First-principles data

Task: estimate the PBEsol result for Sr3CaO12 (C2).
Answer: unit cell volume 433.6 Å³ and number of atoms in the cell 32

Q: What does PBE give for cubic silicon (Ia-3, No. 206)?
A: The unit cell volume is 296.3 Å³ and the number of atoms in the cell is 16.

Q: What does r²SCAN+D3(BJ) give for ZrWS4 (P2/m)?
A: The unit cell volume (Z = 1) is 118.7 Å³.

Task: estimate the PBEsol result for hexagonal cadmium molybdenum nitride CdMoN2 (P63mc, No. 186).
Answer: unit cell volume (8 atoms) 94.51 Å³

Q: What does MACE-MPA-0 (machine-learned potential) give for orthorhombic yttrium lutetium lanthanum oxide YLuLa6O2 (Pmma, No. 51)?
A: The unit cell volume is 556.0 Å³, the number of formula units Z is 2 and the volume per atom is 27.80 Å³.

Q: What does HSE06 give for orthorhombic Pb4GeTe5 (Immm, No. 71)?
A: The unit cell volume (20 atoms) is 659.9 Å³.

Task: estimate the r2SCAN result for LuScC (R3).
Answer: unit cell volume (hexagonal axes, Z = 21) 1200 Å³

Q: What does r2SCAN give for triclinic ordered Zr3Ge0.0625Si0.9375 (P1, No. 1)?
A: The unit cell volume is 1325 Å³ and the number of atoms in the cell is 64.

Task: estimate the r2SCAN result for cubic Ga2Sc6CN (Fm-3m, No. 225).
Answer: unit cell volume 689.2 Å³ and number of formula units Z 4

Q: What does r2SCAN give for tetragonal calcium silver oxide CaAg2O4 (I41/a, No. 88)?
A: The unit cell volume (28 atoms) is 354.8 Å³.

Q: What does PBEsol give for tetragonal La-Rh-Sn compound LaRhSn3 (I4mm, No. 107)?
A: The unit cell volume is 244.4 Å³ and the number of atoms in the cell is 10.

Q: What does PBEsol give for BaPt3Si (P4/nmm)?
A: The unit cell volume is 192.4 Å³ and the number of formula units Z is 2.